BV2 (space group P-3m1) / PBEsol / lowest ω_opt(Γ) (< 0 if imaginary): 244.1 cm-1
orthorhombic HfZr2RuN2 (space group Amm2) / SevenNet-l3i5 (machine-learned potential) / lowest ω_opt(Γ) (< 0 if imaginary): -25.88 cm-1
cubic beryllium tungstate (space group F-43m) / PET-OMat-S (machine-learned potential) / lowest ω_opt(Γ) (< 0 if imaginary): 45.54 cm-1
L12 TaCo3 (space group Pm-3m) / PBEsol / lowest ω_opt(Γ) (< 0 if imaginary): 173.4 cm-1 / electron-phonon coupling parameter: 0.180 / electron mean free path (EMFP) at 300 K: 9.835 nm
orthorhombic ordered Sn0.5Ge0.5O2 (space group Cmmm), under +2.25% shear between [100] and [001] / PBEsol / lowest ω_opt(Γ) (< 0 if imaginary): 113.8 cm-1
rhombohedral W3Nb2 (space group R-3m) / SevenNet-l3i5 (machine-learned potential) / lowest ω_opt(Γ) (< 0 if imaginary): 94.40 cm-1
elemental gallium-I, pressurized to 10 GPa / PBEsol / lowest ω_opt(Γ) (< 0 if imaginary): 85.76 cm-1 / electron-phonon coupling parameter: 0.313 / electron mean free path (EMFP) at 300 K: 18.04 nm; vs observed: Ga (Cmce) at ambient pressure: electron–phonon coupling constant = 0.4
trigonal V2WCN2 (space group P3m1) / r2SCAN / lowest ω_opt(Γ) (< 0 if imaginary): 183.9 cm-1
rhombohedral ScBi2TiO6 (space group R3) / SevenNet-l3i5 (machine-learned potential) / lowest ω_opt(Γ) (< 0 if imaginary): 56.84 cm-1
zinc-blende AlAs (space group F-43m), +1.5% biaxial strain in the (110) plane, other dimensions held / r2SCAN+D3(BJ) / lowest ω_opt(Γ) (< 0 if imaginary): 349.9 cm-1
Sr2PI (space group R-3m) / PBEsol / lowest ω_opt(Γ) (< 0 if imaginary): 62.14 cm-1 / lattice thermal conductivity (κxx + κyy + κzz)/3 at 300 K: 1.803 W/(m K) / basal-plane (⊥ c) lattice thermal conductivity at T = 300 K: 2.076 W/(m K) / lattice thermal conductivity parallel to c (300 K): 1.256 W/(m K) / average lattice thermal conductivity of the isotopically pure crystal at 300 K: 1.806 W/(m K)
tetragonal ordered Sc0.5Al0.5N (space group P-4m2), -1.6% isotropic strain within the (001) plane / PBEsol / lowest ω_opt(Γ) (< 0 if imaginary): 258.7 cm-1
YScInN3 (space group P3m1) / PBEsol / lowest ω_opt(Γ) (< 0 if imaginary): 104.7 cm-1 / average high-frequency dielectric constant: 9.421 / lattice thermal conductivity (κxx + κyy + κzz)/3 at 300 K: 8.666 W/(m K) / basal-plane (⊥ c) lattice thermal conductivity at T = 300 K: 9.490 W/(m K) / lattice thermal conductivity parallel to c (300 K): 7.017 W/(m K) / average lattice thermal conductivity of the isotopically pure crystal at 300 K: 8.671 W/(m K)
trigonal Ir2CuAl (space group P3m1) / PET-OMat-S (machine-learned potential) / lowest ω_opt(Γ) (< 0 if imaginary): 81.77 cm-1
cubic dimagnesium stannide, +3% isotropic strain within the (001) plane / r2SCAN / lowest ω_opt(Γ) (< 0 if imaginary): 177.8 cm-1
CsAu3Se2 (space group P-3m1) / r2SCAN / lowest ω_opt(Γ) (< 0 if imaginary): 35.02 cm-1
PtCuAl3 (space group P3m1) / r2SCAN / lowest ω_opt(Γ) (< 0 if imaginary): 117.3 cm-1
β-PdCu, -2% uniaxial strain parallel to [110] / MACE-MPA-0 (machine-learned potential) / lowest ω_opt(Γ) (< 0 if imaginary): 190.3 cm-1
cubic Ba2InVO6 (space group Fm-3m) / SevenNet-l3i5 (machine-learned potential) / lowest ω_opt(Γ) (< 0 if imaginary): 100.4 cm-1
rhombohedral ordered Sc0.5In0.5N (space group R-3m) / PBEsol / lowest ω_opt(Γ) (< 0 if imaginary): 133.2 cm-1 / average high-frequency dielectric constant: 9.088 / lattice thermal conductivity (κxx + κyy + κzz)/3 at 300 K: 11.92 W/(m K) / basal-plane (⊥ c) lattice thermal conductivity at T = 300 K: 12.47 W/(m K) / lattice thermal conductivity parallel to c (300 K): 10.83 W/(m K) / average lattice thermal conductivity of the isotopically pure crystal at 300 K: 11.93 W/(m K)
cubic LiGa2Ge (space group Fm-3m) / PET-MAD-S 1.6 (machine-learned potential) / lowest ω_opt(Γ) (< 0 if imaginary): 77.48 cm-1
tetragonal BaAg2As2 (space group I4/mmm) / PBEsol / lowest ω_opt(Γ) (< 0 if imaginary): -28.72 cm-1
rhombohedral ordered Ga0.5In0.5N (space group R-3m) / PBEsol / lowest ω_opt(Γ) (< 0 if imaginary): 126.4 cm-1 / lattice thermal conductivity (κxx + κyy + κzz)/3 at 300 K: 4.936 W/(m K) / basal-plane (⊥ c) lattice thermal conductivity at T = 300 K: 4.727 W/(m K) / lattice thermal conductivity parallel to c (300 K): 5.352 W/(m K) / average lattice thermal conductivity of the isotopically pure crystal at 300 K: 4.944 W/(m K)
tetragonal RhCuAl2 (space group P4/mmm) / LDA / lowest ω_opt(Γ) (< 0 if imaginary): 132.8 cm-1